PET-MAD-S 1.6 (machine-learned potential) gives Al3NP2 (P-4m2) a VRH shear modulus G of 67.12 GPa, a Hill-averaged Young's modulus of 167.2 GPa, a C11 of 206.7 GPa, a C12 of 42.93 GPa, a C13 of 81.16 GPa and a C33 of 161.7 GPa.
HSE06 predicts that Co4MnTe6 (R-3) (remark: not the ground state) has a density of electronic states g(E) within roughly 0.4 eV on either side of the Fermi level of 0.326 states/eV per atom, a spin polarisation of the electronic states near the Fermi level of 44.10 % and a maximum local spin moment of 4.209 μ_B.